| compound | space group | functional | remark | result |
|---|---|---|---|---|
| Ca5Ge3H | I4/mcm | r2SCAN+D3(BJ) | - | unit cell volume (36 atoms) 846.7 Å³; volume per atom 23.52 Å³ |
| C3P2Ta5 | R-3m, No. 166 | HSE06 hybrid DFT | - | volume of the conventional unit cell (hexagonal axes) 383.4 Å³; number of formula units Z 3; volume per atom 12.78 Å³ |
| PbPtSe3 | P21/m, No. 11 | r2SCAN+rVV10 | - | unit cell volume 242.9 Å³; number of formula units Z 2; volume per atom 24.29 Å³ |
| HK2RbTe | P4/mmm, No. 123 | HSE06 hybrid DFT | - | conventional cell volume (5 atoms) 162.8 Å³; volume per atom 32.55 Å³ |
| Cr2HN2Ti | P-3m1, No. 164 | r2SCAN meta-GGA | - | cell volume 52.92 Å³; number of formula units Z 1 |
| MoCoIrGe | F-43m | DFT (PBEsol) | - | conventional cell volume 210.7 Å³; number of atoms in the cell 16 |
| AgSr2 | Pnnm, No. 58 | r2SCAN+SOC | - | cell volume (6 atoms) 261.6 Å³ |
| BNa3Se3 | C2/c, No. 15 | HSE06 hybrid DFT | - | unit cell volume 670.6 Å³; number of atoms in the cell 28 |
| SbTeZn | Pmn21, No. 31 | HSE06 hybrid DFT | - | unit cell volume 159.4 Å³; number of formula units Z 2; volume per atom 26.56 Å³ |
| Ga4GeS4Si | R3m, No. 160 | r2SCAN+rVV10 | - | unit cell volume (hexagonal axes) 650.7 Å³; number of formula units Z 3; volume per atom 21.69 Å³ |
| HfO4W | P-421m, No. 113 | MACE-MPA-0 (machine-learned potential) | doubtful: it relaxed to a cell whose proportions differ from the given one's by over 8% | conventional cell volume (12 atoms) 150.5 Å³ |
| inverse spinel Fe2MgO4 | Imma, No. 74 | DFT (PBE) | - | unit cell volume 296.0 Å³; number of formula units Z 4; volume per atom 10.57 Å³ |
| VCo | Pm-3m | HISS | - | cell volume V 25.18 Å³; number of atoms in the cell 2; volume per atom 12.59 Å³ |
| Ge2LiSbTe4 | R3m, No. 160 | r2SCAN+rVV10 | - | unit cell volume (hexagonal axes) 658.3 Å³; number of atoms in the cell 24 |
| Ti2WNi | Fm-3m | DFT-LDA | - | volume of the conventional unit cell 221.3 Å³; number of formula units Z 4 |
| CdGa2N2O4Zn3 | P1, No. 1 | r2SCAN meta-GGA | - | unit cell volume (12 atoms) 148.9 Å³ |
| zircon-type CrNdO4 | - | HSE06 hybrid DFT | - | cell volume (24 atoms) 342.5 Å³ |
| Bi2Mg | I4122, No. 98 | DFT (PBEsol) | - | cell volume 389.5 Å³; number of formula units Z 4 |
| Hf5N6Zr | P2/m, No. 10 | DFT (PBEsol) | - | conventional cell volume 136.8 Å³; number of atoms in the cell 12 |
| InNb6S8 | P-6 | r2SCAN meta-GGA | - | unit cell volume 275.2 Å³; number of formula units Z 1 |
| Mg3ZnO4 | P-6m2 | PET-MAD-S 1.6 (machine-learned potential) | - | cell volume 88.43 Å³; number of atoms in the cell 8; volume per atom 11.05 Å³ |
| OsSb2Ta8W | Pmm2, No. 25 | r2SCAN+rVV10 | - | volume of the conventional unit cell 421.0 Å³; number of formula units Z 2 |
| Cu9Co2Sb | P-3m1 | DFT (PBEsol) | not the ground state | unit cell volume 144.8 Å³; number of atoms in the cell 12 |
| α-CsHF2 | I4/mcm | revPBE | - | volume of the conventional unit cell 326.4 Å³; number of formula units Z 4 |